[r2SCAN] NTa₃ (space group R-3m): cell volume V (hexagonal axes) = 177.6 Å³, number of formula units Z = 3
[PET-OMAD-S (machine-learned potential)] YCoO3 (space group R-3c): volume of the unit cell (hexagonal axes) = 298.1 Å³, number of atoms in the cell = 30, volume per atom = 9.937 Å³
[PET-OMat-S (machine-learned potential)] Al₇Nb₃Ru₂ (space group Fmmm): volume of the unit cell = 758.7 Å³, number of formula units Z = 4, volume per atom = 15.81 Å³
[TM] InLuZn₂ (space group Fm-3m): unit-cell volume (16 atoms) = 298.8 Å³
[r2SCAN] ThCr2Si2-type As₂Ni₂Pr (space group I4/mmm): unit cell volume (10 atoms) = 168.3 Å³
[r2SCAN] NaCl-type AlP: unit cell volume = 128.5 Å³, number of atoms in the cell = 8
[PBEsol] NbO₆Pb₂Sn (space group P4/mmm): volume of the unit cell (10 atoms) = 135.4 Å³
[PBE] MoW (space group Cmmm): volume of the conventional unit cell = 63.75 Å³, number of formula units Z = 2
[MACE-MPA-0 (machine-learned potential)] CrMo₅V₄ (space group Amm2): conventional cell volume (Z = 2) = 288.8 Å³
[r2SCAN+rVV10] Te₂Tl (space group Pnnm): unit-cell volume = 218.9 Å³, number of formula units Z = 2
[r2SCAN] BiP (space group Cmc2₁): cell volume V = 221.4 Å³, number of atoms in the cell = 8
[PBEsol] Au₅Cd₄ (space group I4/mmm): volume of the unit cell = 327.0 Å³, number of formula units Z = 2
[PBEsol] BeLi₂Si (space group R-3m): volume of the unit cell (hexagonal axes) = 324.0 Å³, number of atoms in the cell = 24
[r2SCAN] CuS₂Sr (space group Cmcm): unit cell volume = 368.8 Å³, number of formula units Z = 4
[PET-OMAD-S (machine-learned potential)] AsGa₂N (space group Cm): conventional cell volume (24 atoms) = 387.5 Å³
[r2SCAN] AsTe (space group Fm-3m): unit-cell volume = 205.5 Å³, number of formula units Z = 4